When ScMg5Cu3 (C222) is calculated with r²SCAN, the E_compound − E_competing phases is 28 meV/atom and the electronic DOS g(EF) is 0.45 per eV per atom.